Computed values

formula  symmetry  case  method  remark  γ [mJ/(mol K²)]  measured
TiPtAl2  P4/mmm  at the lattice parameters of TiNiAl2  PBEsol+DMFT  -  2.976  -
CoCu4In  F-43m  under biaxial strain of -0.8% in the (001) plane  PBEsol+DMFT  doubtful: the result may have an error that comes from the set-up or the analysis  50.934  -
ZrTiVSe6  Cm  -  PBEsol+DMFT  -  28.764  -
HfZrMoZn(110) surface  P4mm  thickness t = 4.8 Å  PBEsol+DMFT  -  7.940  -
Nb2Tl  I4/mmm  -  PBEsol+DMFT  -  5.835  -
HfRu3N4  Pm-3m  -  PBEsol+DMFT  -  52.840  -
CaRu2Al3  P4/mmm  -  PBEsol+DMFT  -  6.864  -
Cr5S4  I4/m  at the lattice parameters of V5S4  PBEsol+DMFT  -  111.15  -
Y4Ru2Ag  -  thin (0001)-oriented layer, slab thickness of about 8 Å, surface indexed in the ordered cell  PBEsol+DMFT  -  8.484  -
MgRuAgSi  F-43m  -  PBEsol+DMFT  -  4.992  -
TiNbSe  P4/nmm  -  PBEsol+DMFT  -  5.052  -
Ni7CuN2  P4/mmm  -  PBEsol+DMFT  -  50.42  -
ZrPd2Au  I4/mmm  (100) surface, 4.0 Å film  PBEsol+DMFT  -  12.456  -
V5Si  Cmmm  P = 3 GPa  PBEsol+DMFT  -  17.490  -
hcp Ti  -  -  PBEsol+DMFT  -  2.717  Sommerfeld coefficient = 3.3 mJ/(mol K²) (normal state)
TaVGa  Imma  -  PBEsol+DMFT  -  6.474  -
Zr2FeIr2CoAl2  P-4m2  +1% [001] uniaxial strain  PBEsol+DMFT  -  20.312  -
TiZnAl  P6_3/mmc  -  PBEsol+DMFT  -  4.065  -
Ni2Cu  I4_1/amd  -  PBEsol+DMFT  -  28.332  -
ZrCoPt2  -  thin (100)-oriented layer, t_film ≈ 8 Å, surface ∥ parent {110}_tet, Ni replacing the outermost Co  PBEsol+DMFT  -  12.364  -
Zr4VC3N2  R-3m  -  PBEsol+DMFT  -  7.07  -
CaCoFeGe2  I-4m2  -  PBEsol+DMFT  -  12.775  -
WMoIr2Co4  Amm2  -0.5% biaxial strain in the (001) plane  PBEsol+DMFT  -  26.200  -
Sc5Ni4Ga  P4/mmm  -  PBEsol+DMFT  -  17.05  -
Ni3Au4  I4/mmm  +2.4% [100] uniaxial strain  PBEsol+DMFT  -  35.812  -
TiSe2  R-3m  at 4 GPa  PBEsol+DMFT  -  2.145  -
MgSc2Fe(110) surface  P4/mmm  thickness t = 4.4 Å  PBEsol+DMFT  -  45.64  -
Co2AgCu  I4/mmm  -  PBEsol+DMFT  -  147.12  -
Zr2FePd  P4/mmm  -  PBEsol+DMFT  -  18.828  -
Rh2NiSn  Fm-3m  (110) surface, 8.6 Å film  PBEsol+DMFT  -  32.620  -
CoNi2Pd  P4/mmm  -1% biaxial strain in the (001) plane  PBEsol+DMFT  -  98.76  -
Ni2In3  P-3m1  -  PBEsol+DMFT  -  4.925  -